r²SCAN predicts that La2CoIr4As3 in P-4m2, #115 has an ω_p of 2.42 eV, an rms electron group velocity at E_F of 2.95 ×10⁵ m/s, a ρ_0λ product of 29.0 ×10⁻¹⁶ Ω m², a lowest plasma frequency ω_p of 1.37 eV, a max. plasma freq. of 2.80 eV and a ρλ along the most favorable axis of 22.4 ×10⁻¹⁶ Ω m².
r²SCAN gives AcMg2Pt in Cmcm, #63 an ω_p of 3.30 eV, an rms electron group velocity at E_F of 4.72 ×10⁵ m/s, a ρ_0λ product of 23.0 ×10⁻¹⁶ Ω m², a lowest plasma frequency ω_p of 2.21 eV, a max. plasma freq. of 4.26 eV and a ρλ along the most favorable axis of 14.9 ×10⁻¹⁶ Ω m².
r2SCAN+rVV10 predicts that Eu11Zn6As12 in C2/m, #12 has an ω_p of 0.70 eV, an rms electron group velocity at E_F of 1.57 ×10⁵ m/s, a ρ_0λ product of 179 ×10⁻¹⁶ Ω m², a lowest plasma frequency ω_p of 0.53 eV, a max. plasma freq. of 0.86 eV and a ρλ along the most favorable axis of 129 ×10⁻¹⁶ Ω m².
r²SCAN gives Eu2Au6Al3 in R-3c, #167 an ω_p of 3.02 eV, an rms electron group velocity at E_F of 3.61 ×10⁵ m/s, a ρ_0λ product of 22.9 ×10⁻¹⁶ Ω m², a lowest plasma frequency ω_p of 2.74 eV, a max. plasma freq. of 3.15 eV and a ρλ along the most favorable axis of 21.0 ×10⁻¹⁶ Ω m².
r²SCAN gives Hf2MoGa in P4/mmm, #123 an ω_p of 4.34 eV, an rms electron group velocity at E_F of 5.08 ×10⁵ m/s, a ρ_0λ product of 13.8 ×10⁻¹⁶ Ω m², a lowest plasma frequency ω_p of 3.55 eV, a max. plasma freq. of 4.69 eV and a ρλ along the most favorable axis of 11.7 ×10⁻¹⁶ Ω m².
r²SCAN predicts that NiRh4Zn2Sn in P4/mmm, #123 has an ω_p of 3.99 eV, an rms electron group velocity at E_F of 6.44 ×10⁵ m/s, a ρ_0λ product of 22.7 ×10⁻¹⁶ Ω m², a lowest plasma frequency ω_p of 3.84 eV, a max. plasma freq. of 4.06 eV and a ρλ along the most favorable axis of 20.9 ×10⁻¹⁶ Ω m².
r²SCAN predicts that Mn3GaC2 in P6_3/mmc, #194 has an ω_p of 3.04 eV, an rms electron group velocity at E_F of 4.47 ×10⁵ m/s, a ρ_0λ product of 25.2 ×10⁻¹⁶ Ω m², a lowest plasma frequency ω_p of 0.95 eV, a max. plasma freq. of 3.67 eV and a ρλ along the most favorable axis of 17.5 ×10⁻¹⁶ Ω m².
r²SCAN predicts that Hf3MnNi12 in P4/mmm, #123 has an ω_p of 2.97 eV, an rms electron group velocity at E_F of 3.94 ×10⁵ m/s, a ρ_0λ product of 27.5 ×10⁻¹⁶ Ω m², a lowest plasma frequency ω_p of 1.96 eV, a max. plasma freq. of 3.36 eV and a ρλ along the most favorable axis of 21.2 ×10⁻¹⁶ Ω m².
r²SCAN gives TaCoPd in Cmcm, #63 an ω_p of 3.14 eV, an rms electron group velocity at E_F of 3.37 ×10⁵ m/s, a ρ_0λ product of 18.6 ×10⁻¹⁶ Ω m², a lowest plasma frequency ω_p of 2.64 eV, a max. plasma freq. of 3.44 eV and a ρλ along the most favorable axis of 16.6 ×10⁻¹⁶ Ω m².
r2SCAN+rVV10 gives Ba2SnSbS5 in Cmc2_1, #36 an ω_p of 2.35 eV, an rms electron group velocity at E_F of 5.30 ×10⁵ m/s, a ρ_0λ product of 61.7 ×10⁻¹⁶ Ω m², a lowest plasma frequency ω_p of 0.19 eV, a max. plasma freq. of 4.01 eV and a ρλ along the most favorable axis of 22.2 ×10⁻¹⁶ Ω m².
r²SCAN predicts that Ni9RuGa2 in P4/mmm, #123 has an ω_p of 4.37 eV, an rms electron group velocity at E_F of 3.45 ×10⁵ m/s, a ρ_0λ product of 11.0 ×10⁻¹⁶ Ω m², a lowest plasma frequency ω_p of 4.24 eV, a max. plasma freq. of 4.43 eV and a ρλ along the most favorable axis of 10.4 ×10⁻¹⁶ Ω m².
r²SCAN gives MnCoNi2 in P4/mmm, #123 an ω_p of 6.32 eV, an rms electron group velocity at E_F of 5.93 ×10⁵ m/s, a ρ_0λ product of 8.42 ×10⁻¹⁶ Ω m², a lowest plasma frequency ω_p of 6.23 eV, a max. plasma freq. of 6.50 eV and a ρλ along the most favorable axis of 7.90 ×10⁻¹⁶ Ω m².
r²SCAN gives ZrTi2Fe4As4 in Pm, #6 an ω_p of 1.12 eV, an rms electron group velocity at E_F of 1.37 ×10⁵ m/s, a ρ_0λ product of 57.9 ×10⁻¹⁶ Ω m², a lowest plasma frequency ω_p of 0.90 eV, a max. plasma freq. of 1.26 eV and a ρλ along the most favorable axis of 46.5 ×10⁻¹⁶ Ω m².
r²SCAN gives Ti2CoIr2AgAl2 in P-4m2 an ω_p of 3.37 eV, an rms electron group velocity at E_F of 3.33 ×10⁵ m/s, a ρ_0λ product of 14.9 ×10⁻¹⁶ Ω m², a lowest plasma frequency ω_p of 3.32 eV, a max. plasma freq. of 3.47 eV and a ρλ along the most favorable axis of 13.9 ×10⁻¹⁶ Ω m².
r²SCAN predicts that Zr3NbRu2 in P4/mmm has an ω_p of 4.98 eV, an rms electron group velocity at E_F of 5.22 ×10⁵ m/s, a ρ_0λ product of 10.7 ×10⁻¹⁶ Ω m², a lowest plasma frequency ω_p of 3.86 eV, a max. plasma freq. of 5.46 eV and a ρλ along the most favorable axis of 8.74 ×10⁻¹⁶ Ω m².
r²SCAN gives Sn2PSe in R-3m an ω_p of 5.67 eV, an rms electron group velocity at E_F of 7.87 ×10⁵ m/s, a ρ_0λ product of 13.4 ×10⁻¹⁶ Ω m², a lowest plasma frequency ω_p of 5.57 eV, a max. plasma freq. of 5.72 eV and a ρλ along the most favorable axis of 13.3 ×10⁻¹⁶ Ω m².
r²SCAN gives Au8Sn2Bi in C2/m, #12 an ω_p of 5.04 eV, an rms electron group velocity at E_F of 7.20 ×10⁵ m/s, a ρ_0λ product of 15.2 ×10⁻¹⁶ Ω m², a lowest plasma frequency ω_p of 4.35 eV, a max. plasma freq. of 5.60 eV and a ρλ along the most favorable axis of 12.8 ×10⁻¹⁶ Ω m².
r²SCAN gives Y8RuPd2 in C2/m, #12 an ω_p of 2.33 eV, an rms electron group velocity at E_F of 2.39 ×10⁵ m/s, a ρ_0λ product of 22.9 ×10⁻¹⁶ Ω m², a lowest plasma frequency ω_p of 1.88 eV, a max. plasma freq. of 2.87 eV and a ρλ along the most favorable axis of 15.3 ×10⁻¹⁶ Ω m².
r²SCAN gives MgHfPt2 in P4/mmm, #123 an ω_p of 6.67 eV, an rms electron group velocity at E_F of 8.10 ×10⁵ m/s, a ρ_0λ product of 9.18 ×10⁻¹⁶ Ω m², a lowest plasma frequency ω_p of 6.45 eV, a max. plasma freq. of 7.09 eV and a ρλ along the most favorable axis of 7.74 ×10⁻¹⁶ Ω m².
r²SCAN predicts that Sr3CaAu6Sn4 in R-3m, #166 has an ω_p of 3.34 eV, an rms electron group velocity at E_F of 5.36 ×10⁵ m/s, a ρ_0λ product of 25.7 ×10⁻¹⁶ Ω m², a lowest plasma frequency ω_p of 2.52 eV, a max. plasma freq. of 3.68 eV and a ρλ along the most favorable axis of 21.4 ×10⁻¹⁶ Ω m².
r²SCAN predicts that ScNi2Si2 in I4/mmm, #139 has an ω_p of 5.06 eV, an rms electron group velocity at E_F of 4.45 ×10⁵ m/s, a ρ_0λ product of 9.16 ×10⁻¹⁶ Ω m², a lowest plasma frequency ω_p of 4.42 eV, a max. plasma freq. of 6.16 eV and a ρλ along the most favorable axis of 6.61 ×10⁻¹⁶ Ω m².
r²SCAN predicts that Ba2MgAg2 in P4/mbm has an ω_p of 3.09 eV, an rms electron group velocity at E_F of 4.29 ×10⁵ m/s, a ρ_0λ product of 23.6 ×10⁻¹⁶ Ω m², a lowest plasma frequency ω_p of 2.98 eV, a max. plasma freq. of 3.14 eV and a ρλ along the most favorable axis of 23.5 ×10⁻¹⁶ Ω m².
r²SCAN predicts that NiSnAs in Pmn2_1, #31 has an ω_p of 4.87 eV, an rms electron group velocity at E_F of 7.72 ×10⁵ m/s, a ρ_0λ product of 16.4 ×10⁻¹⁶ Ω m², a lowest plasma frequency ω_p of 3.02 eV, a max. plasma freq. of 6.23 eV and a ρλ along the most favorable axis of 9.83 ×10⁻¹⁶ Ω m².
r²SCAN predicts that Ni9SnGe2 in P4/mmm has an ω_p of 1.84 eV, an rms electron group velocity at E_F of 1.84 ×10⁵ m/s, a ρ_0λ product of 31.7 ×10⁻¹⁶ Ω m², a lowest plasma frequency ω_p of 1.61 eV, a max. plasma freq. of 1.95 eV and a ρλ along the most favorable axis of 28.9 ×10⁻¹⁶ Ω m².